First-principles data

With r²SCAN, we obtain for W3CrB4 [Imm2] a normalized volume derivative of the magnetic moment, (V/M)(dM/dV) of 2.79 and a bulk modulus B of 325 GPa.
Calculations on Sc6Ag2CO [Fm-3m] with r²SCAN yield a normalized volume derivative of the magnetic moment, (V/M)(dM/dV) of -0.19 and a bulk modulus B of 104 GPa.
Calculations on Mn2Co2NiIrGa2 [P-4m2] with r²SCAN yield a normalized volume derivative of the magnetic moment, (V/M)(dM/dV) of 0.56 and a bulk modulus B of 190 GPa.
With r2SCAN+rVV10, we obtain for Ba6As3O [Cmc21] a normalized volume derivative of the magnetic moment, (V/M)(dM/dV) of -0.53 and a bulk modulus B of 28.3 GPa.